- Sc9SbGe6 (P-6, no. 174), closely spaced dopants: PET-OMat-S (machine-learned potential) binding energy E_b of the defect pair (negative for attraction) 0.522 eV
- Ba2ReF8 (C2/m): r²SCAN shortest Re–F bond length 1.94 Å, shortest Ba–F bond length 2.56 Å
- In5Au2Sr (Immm, no. 71): r²SCAN 400–700 nm absorption cross section per volume of a sphere in water in the small-particle limit 11 μm²/μm³, 700–1350 nm absorption cross section per volume of a sphere in water in the small-particle limit 3.1 μm²/μm³
- TaAuBr6 (R-3, no. 148), external pressure of 2 GPa: GGA-PBEsol (remark: doubtful) m_h* (harmonic average over directions) 0.478 m_e
- Bi2SnMg4Ca (P6_3/mmc, no. 194): Boltzmann equation in r2SCAN relative coherence contribution to the lattice thermal conductivity at 300 K (BTE, r2SCAN) 4.44 %, lattice thermal conductivity anisotropy ratio κ_max/κ_min at 300 K (BTE, r2SCAN) 1.66, lattice thermal conductivity along the least conductive direction at 300 K (BTE, r2SCAN) 2.01 W/(m·K), mean relative phonon linewidth at 300 K (BTE, r2SCAN) 1.73 %, isotropic average of the lattice thermal conductivity tensor at 300 K (Boltzmann transport, r2SCAN meta-GGA) 2.90 W/(m·K)
- Cu3VSe4 (P-43m), holes: HSE06+SOC S at carrier concentration 1e+18 cm⁻³ and T = 600 K 646 μV K⁻¹, S at carrier concentration 1e+19 cm⁻³ and T = 600 K 448 μV K⁻¹, S at carrier concentration 1e+20 cm⁻³ and T = 600 K 260 μV K⁻¹, S at carrier concentration 1e+21 cm⁻³ and T = 600 K 106 μV K⁻¹
- PdNiSr2O5 (Cmc2_1, no. 36): r2SCAN+U bulk modulus K 85 GPa
- MgSrSbF (P4/nmm, no. 129), 600 K: r²SCAN phonon frequency at 50% of cumulative κ_lat (grain size 100 nm) 60 cm^-1, phonon frequency at 90% of cumulative κ_lat (grain size 100 nm) 230 cm^-1